KB21H18 (space group C2), H vacancy, site 4c at 0.24 0.78 0.23, in equilibrium with the phases into which the crystal would decompose by r2SCAN with HSE06 band edges => formation energy with Fermi level in mid gap 1.41 eV
Al1 H1 I1 (space group #2) by r2SCAN+rVV10 => electron mass (at 20° from [1−11]) 0.32 m_e, electron mass (at 12° from [10−1]) 0.88 m_e, electron mass (at 20° from [110]) 1.2 m_e
As2 O8 Zn3 (space group #14) by DD-RSH-CAM => theoretical band gap by DD-RSH-CAM 6.73 eV
Au1 C1 Ir1 Sr2 (space group #123) by r²SCAN => interband ε2 (0.5 eV) 5.4, interband ε2 (0.75 eV) 2.7, interband ε2 (1 eV) 1.8, interband ε2 (1.25 eV) 7.5, interband ε2 (1.5 eV) 15, interband ε2 (2 eV) 14
Sn1 Te2 (space group #72) by r2SCAN+rVV10 => field gradient Vzz (Sn) 1.97 ×10²¹ V/m², field gradient's asymmetry (Sn) 0.23, field gradient Vzz (Te) -60.6 ×10²¹ V/m², field gradient's asymmetry (Te) 0.27
film of NbSi2 (0001) (P6222) on MgO2H2 (0001) (P-3m1) by r2SCAN+rVV10 => shortest distance across 2.15 Å, interface dipole 2.51 eV
P2 S7 U1 (space group #70) by r2SCAN+rVV10 => formation energy -0.75 eV/atom
murdochite-type Ni6MnO8, temp. 600 K by r2SCAN+U => lattice thermal conductivity 7.5 W/(m K), isotopically pure lattice thermal conductivity 7.6 W/(m K), lattice thermal conductivity in 100 nm grains 4.6 W/(m K), lattice thermal diffusivity 1.9 mm²/s, isochoric heat capacity 4.01 MJ/(m³ K), heat capacity weighted anharmonic linewidth percent of frequency 3.8
Ca3LaY2Te6 (space group C2/m) by r2SCAN+rVV10 => mean Bader basin volume (Ca) 14.6 Å³, mean Bader basin volume (La) 24.3 Å³, mean Bader basin volume (Y) 17.6 Å³, mean Bader basin volume (Te) 44.7 Å³
zinc-blende MnSe (space group #216) by r²SCAN => mean electron effective mass 1.30 m_e
F7 K3 Sn1 (space group #8) by r2SCAN shifted to the HSE06 gap => refractive index at long wavelengths 1.40, electronic permittivity 1.97, refractive index at 589 nm 1.41, birefringence at long wavelengths 0.005, birefringence at 589 nm 0.005, Abbe number 91
ZrAsTe (space group Immm), (010) surface by r2SCAN+D4 => surface energy 0.51 J/m2
Pm-3m FeNi3(110) on P-3m1 ZrTe2(0001) by r2SCAN+rVV10 => work of separation 1.72 J/m², shortest distance across 2.50 Å, contact potential -0.589 eV
NbFeSb (110) (F-43m)/SrN6 (011) (Fddd) heterointerface by r2SCAN+rVV10 with HSE06 band edges => valence offset (film less substrate) 2.30 eV, conduction offset (film less substrate) -1.36 eV
Ag1 Au5 (space group #65) by r²SCAN => wavelength (dip in reflectance) 420 nm, reflectance (dip in reflectance) 40 %
Ba1 Lu2 O5 Pd1 (space group #127) by r2SCAN+SOC => r2SCAN gap with the coupling 2.31 eV